Computed values

Formula, Symmetry, Functional, Remark, Net moment [μB/formula unit]
CaFe₂Se₄, "Fd3̄m, No. 227", PBE, not the ground state, 2.00
NaSr₂Bi₇, "Cmmm, No. 65", r2SCAN, -, 0.00
La₃Ge₂Si, "Cmcm, No. 63", r2SCAN, the magnetic order is undecided, 0.25
NiRuRh, "C2/m, No. 12", r2SCAN, -, 0.00
MgV₄S₈, "F4̄3m, No. 216", HSE06, -, 6.00
V2MnPd9, P4/mmm, r2SCAN+rVV10, other calculations of this phase find no net moment, 6.86
Na₂Nb₃Tc₃Te₆, "P6̄, No. 174", r2SCAN+rVV10, -, 0.00
O3-LiMoO₂, -, r2SCANh, -, 0.00
ZrTaN₂, "P6₃/mmc, No. 194", r2SCAN, -, 0.00
dolerophanite (Cu₂O(SO₄)), -, HSE06, in its own antiferromagnetic order, 0.00
Sb₂SiS₃F₄, "P31m, No. 157", r2SCAN+rVV10, -, 0.00
SrAs₃, "C2/m, No. 12", r2SCAN+rVV10, -, 0.00
PuSb, P4/mmm, TM, other calculations of this phase find no net moment, 5.82
CoF2, Pbcn, r2SCAN+U, -, 0.00
KAuBi, "P6₃/mmc, No. 194", r2SCAN, -, 0.38
CrS, "P6₃/mmc, No. 194", MS0, not the ground state, 3.51
zircon-type PrCrO₄, -, r2SCAN+U, 4f moments left out, 1.00
MnPt₃Cu, "Cmcm, No. 63", r2SCAN, -, 0.00
CO₂-V, -, PBE, -, 0.00
CaLaCuSe₂S, "Cmcm, No. 63", r2SCAN+rVV10, -, 0.00
Cd2MnTe3, P63mc, LDA, not the ground state, 5.01
V₄C₂H, "P3̄m1, No. 164", r2SCAN, -, 0.00
TiVO₄, "P2₁/c, No. 14", r2SCAN, other calculations of this phase find no net moment, 1.00
Cr₃BS₆, "R3̄, No. 148", r2SCAN+rVV10, -, 0.00